DFT results

compound & space group & system & theory & remark & result \\
\hline
Hf2WCu & P4/mmm, no. 123 & on the lattice of Ti2WCu & LDA & - & density of states within about 0.2 eV of the Fermi level 0.722 states/eV per atom; mean Fermi velocity 4.760 10⁵ m/s \\
Ni2AuSn4 & R-3m, no. 166 & (11-20)-oriented surface, 6.3 Å film & r²SCAN+rVV10 & - & density of states within about 0.2 eV of the Fermi level 0.567 states/eV per atom \\
MnP-type PdGe & Pnma & (110) surface, 6.1 Å film & SOGGA & - & density of states within about 0.2 eV of the Fermi level 0.480 states/eV per atom \\
Mn2SSe2 & - & 2D form, two layers, turned 180°, Se over S & HSE06 & - & density of states within about 0.2 eV of the Fermi level 0.194 states/eV per atom; spin polarisation near the Fermi level 100 %; largest spin moment on one atom 4.220 μB \\
CaYB2S6 & R-3, no. 148 & - & BLYP & doubtful: the average over energy may be far from the value at the Fermi level itself, and can even change the other way & density of states within about 0.2 eV of the Fermi level 0.744 states/eV per atom \\
Pt3Se4 & C2/m & - & r²SCAN & - & density of states within about 0.2 eV of the Fermi level 0.391 states/eV per atom \\
Sn2Pb3Si3 & Amm2, no. 38 & +1.5% biaxial strain in the (001) plane, other dimensions held & TM & doubtful: the k-mesh, or the interpolation on it, may be too coarse & density of states within about 0.2 eV of the Fermi level 0.150 states/eV per atom \\
Sc2Zr3Co2 & C2/m, no. 12 & at 6 GPa & PBEsol & - & density of states within about 0.2 eV of the Fermi level 1.073 states/eV per atom \\
CoNi3GeSi3 & R3 & +3% biaxial strain in the (0001) plane & HSE06 & - & density of states within about 0.2 eV of the Fermi level 0.192 states/eV per atom; energy relative to the unstrained cell 18.70 meV/atom; mean in-plane stress, positive in tension 8.449 GPa \\
Cr6InSi & Pm-3, no. 200 & -1% biaxial strain in the (001) plane & r²SCAN & - & density of states within about 0.2 eV of the Fermi level 0.592 states/eV per atom; energy relative to the unstrained cell 2.957 meV/atom; mean in-plane stress, positive in tension -4.096 GPa \\
BaHfBi2 & R-3m & +1% biaxial strain in the (0001) plane & MS-PBEl & - & density of states within about 0.2 eV of the Fermi level 0.242 states/eV per atom; mean Fermi velocity 5.604 10⁵ m/s; energy relative to the unstrained cell 1.079 meV/atom; mean in-plane stress, positive in tension 0.597 GPa \\
Mg2RuSn & P63/mmc, no. 194 & on the lattice of Mg2RuGa & vdW-DF-cx & - & density of states within about 0.2 eV of the Fermi level 0.560 states/eV per atom \\
PtAg & R-3m & - & TM & - & density of states within about 0.2 eV of the Fermi level 0.674 states/eV per atom; mean Fermi velocity 5.332 10⁵ m/s \\
NiCu5 & R32, no. 155 & - & OFR2 & - & density of states within about 0.2 eV of the Fermi level 0.429 states/eV per atom \\
InIrLi2 & I4/mmm, no. 139 & - & LDA & doubtful & density of states within about 0.2 eV of the Fermi level 0.338 states/eV per atom; mean Fermi velocity 7.720 10⁵ m/s \\
Fe2CoPtB2 & Fmm2, no. 42 & - & r²SCAN & - & density of states within about 0.2 eV of the Fermi level 0.449 states/eV per atom; spin polarisation near the Fermi level -53.37 %; largest spin moment on one atom 2.627 μB \\
Ru4PdGa5 & P4/mmm, no. 123 & - & r²SCAN & - & density of states within about 0.2 eV of the Fermi level 0.628 states/eV per atom; shear modulus (Hill average) 89.41 GPa; Young's modulus (Hill average) 234.7 GPa; elastic constant C11 307.7 GPa; elastic constant C12 164.4 GPa; elastic constant C13 153.7 GPa \\
Mg4Zn3In & P4/mmm, no. 123 & - & r²SCAN+D3(BJ) & - & density of states within about 0.2 eV of the Fermi level 0.301 states/eV per atom \\
BaAuGa2 & - & (11-20) film, about 9 Å thick (on the ordered crystal's own axes), with Cd for the outermost Ga & r²SCAN & - & density of states within about 0.2 eV of the Fermi level 0.609 states/eV per atom \\
Hf5TaSiC3 & P3m1, no. 156 & - & vdW-DF3-opt1 & - & density of states within about 0.2 eV of the Fermi level 0.477 states/eV per atom \\
SnSi4C2Ge3 & Imm2 & (100) surface, 5.2 Å film & HSE06 & - & density of states within about 0.2 eV of the Fermi level 0.228 states/eV per atom \\
Sc3Al & I4/mmm & - & r²SCAN & - & density of states within about 0.2 eV of the Fermi level 1.016 states/eV per atom; mean Fermi velocity 1.811 10⁵ m/s; Drude plasma energy (mean over directions) 2.213 eV; Drude plasma energy (in the basal plane) 2.200 eV; Drude plasma energy (along c) 2.239 eV; resistivity times mean free path, ρλ (mean over directions) 26.56 10⁻¹⁶ Ω m² \\
CaZnGe & P63/mmc, no. 194 & - & AM05 & - & density of states within about 0.2 eV of the Fermi level 0.152 states/eV per atom \\
RuNi6Ag3 & P3m1, no. 156 & - & PBEsol & - & density of states within about 0.2 eV of the Fermi level 1.311 states/eV per atom; spin polarisation near the Fermi level -50.41 %; largest spin moment on one atom 0.666 μB \\